an independent-particle absorption spectrum (r2SCAN+rVV10, shifted to HSE06's gap) gives Cs5Bi3B2S10 (P2/m, #10) (gap: HSE06, wavelength: 589, thickness: 500) a calculated height of the onset of absorption above the band gap of 0.23 eV, a spread of the onset of absorption between polarisations of 0.31 eV, an absorption coefficient at 589 nm of 0.00 per μm and a limiting solar efficiency of a film 500 nm thick of 13.4 %.
an independent-particle absorption spectrum (r2SCAN, shifted to HSE06's gap) predicts that CaC4O4 (C2/m) (gap: HSE06, wavelength: 589, thickness: 500) has a calculated height of the onset of absorption above the band gap of 0.18 eV, an absorption coefficient at 589 nm of 0.00 per μm, a limiting solar efficiency of a film 500 nm thick of 0.1 %, a refractive index at 589 nm of 1.87, a birefringence at 589 nm of 0.572 and a Abbe number of 16.7.
an independent-particle absorption spectrum (r2SCAN+rVV10, shifted to HSE06's gap) predicts that Rb3Cu2Ti2Cl13 (Pmm2, #25) (gap: HSE06, wavelength: 589, thickness: 500) has a calculated height of the onset of absorption above the band gap of 0.18 eV, a spread of the onset of absorption between polarisations of 0.27 eV, an absorption coefficient at 589 nm of 16.21 per μm, a limiting solar efficiency of a film 500 nm thick of 30.2 %, a refractive index at 589 nm of 2.13 and a birefringence at 589 nm of 0.091.
an independent-particle absorption spectrum (r2SCAN+rVV10, shifted to G0W0's gap) predicts that Nb3TeI7 (P3m1, #156) (gap: G0W0, wavelength: 1064, thickness: 500) has a calculated height of the onset of absorption above the band gap of 0.12 eV.
an independent-particle absorption spectrum (r2SCAN+rVV10, shifted to G0W0's gap) predicts that AlSbO3 (R-3) has a calculated height of the onset of absorption above the band gap of 0.83 eV.
an independent-particle absorption spectrum (r2SCAN+rVV10, shifted to HSE06's gap) predicts that KAuI3 (C2/m, #12) has a calculated height of the onset of absorption above the band gap of 0.02 eV.
an independent-particle absorption spectrum (r2SCAN, shifted to r2SCAN+rVV10's gap) gives Ba2HfS4 (I4/mmm, #139) a calculated height of the onset of absorption above the band gap of 0.29 eV.
an independent-particle absorption spectrum (r2SCAN+rVV10, shifted to HSE06's gap) gives Y6Cu3I25 (Cm, #8) (gap: HSE06, wavelength: 589, thickness: 500) a calculated height of the onset of absorption above the band gap of 0.36 eV, a refractive index at 589 nm of 2.31 and a birefringence at 589 nm of 0.358.
r2SCAN+rVV10 gives CsScSe2 (R-3m, #166) (gap: own, wavelength: 589, thickness: 500) a calculated height of the onset of absorption above the band gap of 0.78 eV, a calculated Kane energy of the transition across the least direct gap of 2.07 eV, a spread of the onset of absorption between polarisations of 0.06 eV, an absorption coefficient at 589 nm of 0.00 per μm, a limiting solar efficiency of a film 500 nm thick of 9.0 % and a refractive index at 589 nm of 2.95.
an independent-particle absorption spectrum (r2SCAN, shifted to HSE06's gap) gives SrCu2O2 (I4_1/amd, #141) (gap: HSE06, wavelength: 589, thickness: 500) a calculated height of the onset of absorption above the band gap of 0.01 eV, a spread of the onset of absorption between polarisations of 0.14 eV, an absorption coefficient at 589 nm of 0.00 per μm, a limiting solar efficiency of a film 500 nm thick of 2.8 %, a refractive index at 589 nm of 2.35 and a birefringence at 589 nm of 0.078.
an independent-particle absorption spectrum (r2SCAN, shifted to G0W0's gap) gives NaNbTe2 (R3m, #160) (gap: G0W0, wavelength: 1064, thickness: 500) a calculated height of the onset of absorption above the band gap of 0.35 eV and a spread of the onset of absorption between polarisations of 0.47 eV.
r2SCAN+rVV10 predicts that CsHgScSe3 (Cmcm, #63) (gap: own, wavelength: 2000, thickness: 500) has a calculated height of the onset of absorption above the band gap of 0.12 eV, a calculated Kane energy of the transition across the least direct gap of 0.33 eV, a spread of the onset of absorption between polarisations of 0.40 eV, an absorption coefficient at 2000 nm of 0.00 per μm, a limiting solar efficiency of a film 500 nm thick of 24.1 % and a refractive index at 2000 nm of 2.70.
Measurements on Si3N4 (amorphous) find a refractive index of 2.02 (at 633 nm). an independent-particle absorption spectrum (r2SCAN, shifted to HSE06's gap) predicts that γ-Si3N4 (Fd-3m, #227) (gap: HSE06, wavelength: 589, thickness: 500) has a calculated height of the onset of absorption above the band gap of 1.14 eV, a refractive index at 589 nm of 2.19 and a birefringence at 589 nm of 0.000.
an independent-particle absorption spectrum (r2SCAN, shifted to HSE06's gap) gives Cs2NaGaP2 (Ibam, #72) (gap: HSE06, wavelength: 589, thickness: 500) a calculated height of the onset of absorption above the band gap of 0.22 eV, a spread of the onset of absorption between polarisations of 0.33 eV, an absorption coefficient at 589 nm of 0.00 per μm, a limiting solar efficiency of a film 500 nm thick of 13.6 %, a refractive index at 589 nm of 2.84 and a birefringence at 589 nm of 0.271.
r2SCAN+U gives infinite-layer SrFeO2 (gap: own, wavelength: 589, thickness: 500) a calculated height of the onset of absorption above the band gap of 0.71 eV, a calculated Kane energy of the transition across the least direct gap of 2.32 eV, a refractive index at 589 nm of 2.43 and a birefringence at 589 nm of 0.499.
an independent-particle absorption spectrum (r2SCAN+rVV10, shifted to HSE06's gap) predicts that ordered GeSe0.5S0.5 (Pmn2_1, #31) (gap: HSE06, wavelength: 589, thickness: 500) has a calculated height of the onset of absorption above the band gap of 0.45 eV, a spread of the onset of absorption between polarisations of 0.42 eV, an absorption coefficient at 589 nm of 3.78 per μm, a limiting solar efficiency of a film 500 nm thick of 20.7 %, a refractive index at 589 nm of 4.13 and a birefringence at 589 nm of 0.161.